Calculated properties

With r²SCAN, we obtain for K3SiCl7 [P4/mbm, #127] a volume of 26.9 Å³ per atom.

Calculations on Pb4Cu(SO4)2(OH)6 [P-1] with r2SCAN+U yield a nearest neighbours (H–O) of 0.97 Å, a nearest neighbours (S–O) of 1.48 Å, a nearest neighbours (Cu–O) of 1.95 Å and a nearest neighbours (Pb–O) of 2.37 Å.

With r²SCAN, we obtain for the Ni-Pt-Ga compound Ni5Pt2Ga2 [C2/m, #12] an electrons per atom (filled shells, Ga 4p) of 2.5 and a band centre from the Fermi level (filled shells, Ga 4p) of -4.52 eV.

Calculations on a-SiN0.587 (2.671 g/cm3) with r2SCAN+rVV10 (remark: a learned potential made the glass) yield a Young's modulus of 179.336 GPa, a mean coordination of 3.627, a mean bond length of 1.986 Å, a formation energy of -0.544 eV/atom and a pressure of -1.188 GPa.

Calculations on a 2D sheet of titanium selenide (TiSe2) [P63/mmc, #194] (1 layer) with rev-vdW-DF2 (remark: doubtful) yield a work function of 5.48 eV.

Calculations on C11H14O2S [P21, #4] with HSE06 yield a calculated least direct gap of 5.06 eV and a calculated band gap with spin-orbit coupling of 5.02 eV.

With Boltzmann equation in r2SCAN+rVV10, we obtain for ordered Sn0.5Ge0.5S [P21/c, #14] (temperature: 300) a mean lattice thermal conductivity at 300 K by the Boltzmann equation in r2SCAN of 2.11 W/(m K), a lattice thermal conductivity in its worst direction at 300 K by the Boltzmann equation in r2SCAN of 1.18 W/(m K), a ratio of the best direction's lattice thermal conductivity to the worst's at 300 K by the Boltzmann equation in r2SCAN of 2.84, a mean width of the phonons, as a share of their frequency, at 300 K by the Boltzmann equation in r2SCAN of 1.92 % and a share of the lattice thermal conductivity that is tunnelling between modes at 300 K by the Boltzmann equation in r2SCAN of 7.00 %.

With SevenNet-l3i5 (machine-learned potential), we obtain for Cs2AuI [P4/mmm] a bulk modulus of 12 GPa.

Calculations on thallium uranium chloride (Tl2UCl6) [C2/m, #12] with r2SCAN+U yield a magnetisation of 0.082 T.

With r²SCAN, we obtain for barium lead zirconium oxide (Ba2PbZr3O9) [C2, #5] (+3.6% biaxial strain in the (100) plane, other dimensions held) a calculated band gap of 3.81 eV.

With r²SCAN, we obtain for the Ho-Mg-Pt compound HoMgPt [P-62m, #189] a bulk modulus of 94 GPa.

Calculations on H_i in magnesium mercury cadmium selenide (MgHgCd2Se4) [I-42m, #121] (in the growth that favours it most) with r2SCAN+rVV10 with HSE06 band edges yield a formation energy with Fermi level at valence band top (charge +1) of 0.33 eV, a formation energy with Fermi level at valence band top (charge 0) of 1.92 eV and a formation energy with Fermi level at valence band top (charge -1) of 3.65 eV.

With PBEsol, we obtain for magnesium aluminum indium oxide (Mg2Al3InO8) [Cm, #8] (on the lattice of Mg2Al3GaO8) (remark: without LO-TO splitting) a top optical phonon of 830 cm⁻¹.

With r²SCAN, we obtain for the Y-Fe-Co compound Y3Fe8Co [R-3m, #166] a plasma frequency of 2.96 eV, a rms Fermi velocity of 3.43 ×10⁵ m/s, a resistivity times mean free path of 22.5 ×10⁻¹⁶ Ω m², a lowest plasma frequency of 2.23 eV, a highest plasma frequency of 3.27 eV and a resistivity times mean free path along best axis of 19.0 ×10⁻¹⁶ Ω m².

With r²SCAN, we obtain for Pd3Sb2S2 [I213, #199] an absorption of a small sphere in water (400 to 700 nm) of 18 μm²/μm³ and an absorption of a small sphere in water (700 to 1350 nm) of 5.2 μm²/μm³.

Calculations on N_Sn in Sn2O(CN2) [Pccn, #56] (in equilibrium with the phases into which the crystal would decompose) with r2SCAN with HSE06 band edges yield a formation energy with Fermi level at valence band top (charge 0) of 3.17 eV and a formation energy with Fermi level at valence band top (charge -1) of 3.18 eV.